Calculations on MgLaAgSiGe (C222_1) with r2SCAN+SOC yield a volume of the conventional unit cell (Z = 4) of 418.6 Å³.

With r2SCAN, we obtain for the lanthanum gold gallium germanide La3AuGa3Ge2 (P-62m) a unit cell volume (Z = 1) of 209.3 Å³.

With PET-OMAD-S (machine-learned potential), we obtain for Nb3NiZn intermetallic (I4mm) a unit cell volume of 154.0 Å³ and a number of formula units Z of 2.

With r2SCAN+rVV10, we obtain for Y2Pt2In intermetallic (Immm) a unit cell volume (Z = 2) of 217.0 Å³.

Calculations on Hg3Pb intermetallic (Cmcm) with r2SCAN yield a unit-cell volume of 468.8 Å³, a number of atoms in the cell of 16 and a volume per atom of 29.30 Å³.

Calculations on MgSnAsP (I2_12_12_1) with PBEsol yield a unit cell volume of 417.7 Å³ and a number of atoms in the cell of 16.

With PET-OMat-S (machine-learned potential), we obtain for Nb9FeRu2 intermetallic (C2/m) a conventional cell volume (24 atoms) of 404.3 Å³ and a volume per atom of 16.85 Å³.

With r2SCAN, we obtain for LiAsSe2 (Cc) a conventional cell volume of 363.8 Å³ and a number of atoms in the cell of 16.

Calculations on HoRh2 (Fd-3m) with vdW-DF3-opt2 yield a unit cell volume (Z = 8) of 414.2 Å³.

With MACE-MPA-0+D3(BJ) (machine-learned potential), we obtain for the rubidium potassium chloride RbK5Cl6 (C2/m) a volume of the unit cell (24 atoms) of 760.9 Å³ and a volume per atom of 31.70 Å³.

Calculations on BaMn2Bi2 intermetallic (I4/mmm) with optB88-vdW yield a cell volume of 285.7 Å³ and a number of formula units Z of 2.

Calculations on SnGe7C4 (Cm) with GFN1-xTB (tight binding) yield a unit cell volume of 397.0 Å³ and a number of formula units Z of 2.

Calculations on SmSeO3Cl (Pnma) with PBEsol yield a conventional cell volume of 457.8 Å³ and a number of formula units Z of 4.

Calculations on the lithium barium germanide Li2BaGe (Pmmn) with PBE yield a unit cell volume of 202.4 Å³ and a number of formula units Z of 2.

With rev-vdW-DF2, we obtain for the tantalum gallium germanide Ta2GaGe (R3m) a conventional cell volume (hexagonal axes) of 204.6 Å³ and a number of atoms in the cell of 12.

Calculations on Sr3Hg2 intermetallic (P4/mbm) with r2SCAN+rVV10 yield a unit cell volume (Z = 2) of 355.3 Å³.

With r2SCAN, we obtain for InGa2AlO6 (C2/c) a unit cell volume of 440.4 Å³ and a number of formula units Z of 4.

Calculations on Hf4N3Se2 (R-3m) with r2SCAN yield a conventional cell volume (hexagonal axes) of 412.6 Å³ and a number of atoms in the cell of 27.

Calculations on the lithium bismuth hafnium oxide LiBiHf2O6 (R3) with PBEsol yield a cell volume V (hexagonal axes) of 382.7 Å³ and a number of atoms in the cell of 30.

Calculations on tetragonal scheelite BiVO4 with PBE yield a cell volume V (Z = 4) of 314.4 Å³.

Calculations on the strontium zinc antimonide SrZn2Sb2 (P-3m1) with PET-OMAD-S (machine-learned potential) yield a cell volume (5 atoms) of 131.7 Å³.

Calculations on the silver iron fluoride AgFeF5 (C2/c) with r2SCAN+U yield a unit-cell volume (Z = 4) of 396.8 Å³.

Calculations on LiScPdNi intermetallic (F-43m) with PBEsol yield a volume of the conventional unit cell of 230.1 Å³ and a number of atoms in the cell of 16.

With r2SCAN, we obtain for LaMg6Sn2 (P-3m1) a unit-cell volume (Z = 1) of 220.9 Å³.

Calculations on Zn2Ge3O8 (Cmc21) with r2SCAN yield a volume of the conventional unit cell (Z = 4) of 526.8 Å³.

Calculations on beta-GaS (P6_3/mmc) with r2SCAN+D4 yield a volume of the unit cell of 173.0 Å³ and a number of atoms in the cell of 8.

Calculations on the scandium indium gallium nitride ScIn3GaN5 (R3m) with HSE06 yield a unit cell volume (hexagonal axes) of 433.3 Å³ and a number of atoms in the cell of 30.

Calculations on the barium copper oxide BaCu2O3 (Fdd2) with r2SCAN yield a conventional cell volume (48 atoms) of 740.2 Å³.

With r2SCAN, we obtain for Y2SiTe (I4_1/amd) a unit-cell volume of 440.6 Å³ and a number of formula units Z of 4.

With r2SCAN, we obtain for K6OTe2 (Fm-3m) a volume of the conventional unit cell (Z = 4) of 1218 Å³ and a volume per atom of 33.84 Å³.

With AM05, we obtain for Ta2HfNbCo6Ga2 (P3m1) a cell volume V of 155.1 Å³ and a number of formula units Z of 1.

Calculations on Ta2Co (I4/mcm) with PBE yield a volume of the conventional unit cell (Z = 4) of 186.7 Å³.